ZnCN2 [Fdd2], temperature: 300 by Boltzmann equation in r2SCAN+rVV10 → directionally averaged lattice thermal conductivity κL at 300 K from the r2SCAN phonon BTE 11.05 W m-1 K-1
LiZn2GaO4 [Pmn21] by r2SCAN → electron effective mass 0.31 mₑ
tetragonal TlPaOS2 [P4/nmm] by r2SCAN+rVV10 → net magnetization 0.00 μB/atom
orthorhombic Zn2Ru5Se10S2 [Pca21] by r2SCAN → calculated density 7.24 g/cm3, energy above the convex hull of competing phases 38 meV atom⁻¹, crystal binding energy relative to isolated atoms 4.04 eV atom⁻¹
orthorhombic ScCuSi [Pnma] by PBE → net magnetization 0.00 μB/atom
tetragonal NaVH4 [P4/mmm] by PET-OMat, harmonic (on a structure that the potential relaxed and DFT didn't) → MLIP-predicted lowest ω_opt(Γ) (< 0 if imaginary) 168 cm^-1, ML-potential frequency of the top Gamma-point phonon excluding the LO shift 1325 cm^-1, MLIP-predicted frequency of the softest cell-doubling mode (negative for an unstable mode) 90 cm^-1, largest imaginary phonon frequency from a machine-learning potential (given as negative, 0 if none) 0 cm^-1, phonon ω_max (MLIP) 1333 cm^-1, MLIP-predicted mean phonon wavenumber 736 cm^-1
hexagonal ordered Hf0.25Zr0.5Ti0.25 [P-6m2] by PBE → net magnetization 0.00 μB/atom
Pb2MoWO8 [I-4] by PBEsol → signed birefringence (nε − nω) -0.089
orthorhombic ordered Mg0.5Zn0.5O [Pmc21], Ag_Mg, 1 in 8 by r2SCAN+D3(BJ)-ATM → net spin magnetisation per cell 1 μ_B, maximum atom-resolved spin moment 0.317 μ_B
1T-hafnium diselenide, two-dimensional structure, 4 layers by PBE+D3(BJ) → cleaving energy 0.47 J/m2
cubic ZnTe (zinc telluride) [F-43m], -1.5% biaxial strain in the (001) plane by PBE → lowest optical phonon frequency at Γ (imaginary shown as negative) 176.3 cm^-1
SnSi5 [I-4m2] by PET-MAD-S 1.6 (machine-learned potential) (remark: without LO-TO splitting) → maximum zone-center phonon frequency (no LO-TO splitting) 483 cm^-1